Compound	Symmetry	Method	CV at 298 K (harmonic, r²SCAN+U) [J/(mol K)]
LiCuO2	P2_1/c, #14	r2SCAN+U, harmonic, at constant volume	75.6